crystal & space group & functional & result \\
\hline
Ba₇Al₄Bi₉ & Pmmn & r²SCAN+rVV10 & partial DOS of Ba 5d states at E_F per eV and Ba atom 0.006; partial DOS of Al 3p states at E_F per eV and Al atom 0.021; partial DOS of Bi 6s states at E_F per eV and Bi atom 0.004; partial DOS of Bi 6p states at E_F per eV and Bi atom 0.042 \\
TiWO₄ & P2/m & r²SCAN+U & net spin moment 0.00 μ_B/atom \\